| crystal | space group | theory | result |
|---|---|---|---|
| rhombohedral V$_4$Ta | R-3m, No. 166 | r2SCAN meta-GGA | volume of the unit cell (hexagonal axes) 213.9 Å³; number of atoms in the cell 15 |
| cubic ZrTaTc$_2$ | Fm-3m, No. 225 | r2SCAN meta-GGA | volume of the unit cell (Z = 4) 266.7 Å³ |
| orthorhombic SrPbRu$_2$O$_6$ | Imm2, No. 44 | GGA-PBE | volume of the unit cell (20 atoms) 251.1 Å³ |
| orthorhombic RbNaTe | Pnma, No. 62 | HSE06+D3 | volume of the unit cell (12 atoms) 397.3 Å³ |
| cubic Lu$_2$CdO$_4$ | Fd-3m, No. 227 | GGA-PBE | volume of the unit cell (56 atoms) 842.8 Å³ |
| orthorhombic Sr$_2$Rh$_2$Ga | Immm, No. 71 | r2SCAN meta-GGA | volume of the unit cell (Z = 2) 228.9 Å³ |
| rock-salt AgBr | Fm-3m | r2SCAN meta-GGA | volume of the unit cell 193.5 Å³; number of atoms in the cell 8 |
| orthorhombic ZrTiC | Pmmn, No. 59 | r2SCAN meta-GGA | volume of the unit cell (6 atoms) 91.80 Å³ |